rhombohedral Ni₆Nb₄Ta₃ (No. 166) / r²SCAN / N(EF) with SOC 1.03 per eV per atom / E_coh with spin-orbit coupling 6.04 eV atom⁻¹